Calculated properties

* Mn4SiO4(TeO3)Cl2 (space group P21/m): hybrid DFT (HSE06) sizes of the largest moments within atomic spheres (Mn) 4.26 μB
* CaF₆MnSr (space group P312): hybrid DFT (HSE06) sizes of the largest moments within atomic spheres (Mn) 4.30 μB
* Ba₄Na₂O₁₁Tc₂ (space group Amm2): hybrid DFT (HSE06) sizes of the largest moments within atomic spheres (Tc) 0.51 μB
* Mg₂Mn₃O₈ (space group R3m): hybrid DFT (HSE06) sizes of the largest moments within atomic spheres (Mn) 2.65 μB
* Cu₄O₈Sr₂Y (space group Cmmm): hybrid DFT (HSE06) sizes of the largest moments within atomic spheres (Cu) 0.70 μB
* Bi₂CuO₁₂Se₄ (space group P2₁/c): hybrid DFT (HSE06) sizes of the largest moments within atomic spheres (Cu) 0.75 μB
* CsEuFeO₃ (space group Cmcm): hybrid DFT (HSE06) sizes of the largest moments within atomic spheres (Eu) 6.46 μB, sizes of the largest moments within atomic spheres (Fe) 3.58 μB, sizes of the largest moments within atomic spheres (O) 0.23 μB
* KCaCo2Cl8 (space group P-1): hybrid DFT (HSE06) sizes of the largest moments within atomic spheres (Co) 2.72 μB, sizes of the largest moments within atomic spheres (Cl) 0.22 μB
* Cu₄O₉P₂ (space group P-1): hybrid DFT (HSE06) sizes of the largest moments within atomic spheres (Cu) 0.78 μB, sizes of the largest moments within atomic spheres (O) 0.19 μB
* AsMnO₆Rh (space group P-31c): hybrid DFT (HSE06) sizes of the largest moments within atomic spheres (Mn) 3.80 μB, sizes of the largest moments within atomic spheres (Rh) 0.52 μB, sizes of the largest moments within atomic spheres (O) 0.10 μB
* Ag₃Cl₆I₂Mn (space group C2/m): hybrid DFT (HSE06) sizes of the largest moments within atomic spheres (Mn) 3.87 μB, sizes of the largest moments within atomic spheres (I) 0.30 μB, sizes of the largest moments within atomic spheres (Ag) 0.27 μB, sizes of the largest moments within atomic spheres (Cl) 0.11 μB
* Ba(VO)2(HSeO3)2(SeO3)2 (space group P21/c): hybrid DFT (HSE06) sizes of the largest moments within atomic spheres (V) 0.72 μB, sizes of the largest moments within atomic spheres (O) 0.11 μB
* C₁₈H₁₂CuS₁₂ (space group P-1): hybrid DFT (HSE06) sizes of the largest moments within atomic spheres (Cu) 0.47 μB
* NaMnBr4 (space group C2/c): hybrid DFT (HSE06) sizes of the largest moments within atomic spheres (Mn) 3.98 μB
* IrO₆Ra₂Rb (space group P2₁/c): hybrid DFT (HSE06) sizes of the largest moments within atomic spheres (Ir) 0.80 μB, sizes of the largest moments within atomic spheres (O) 0.19 μB
* C₁₇H₁₅N₂O₂ (space group Cc): hybrid DFT (HSE06) sizes of the largest moments within atomic spheres (O) 0.24 μB, sizes of the largest moments within atomic spheres (N) 0.18 μB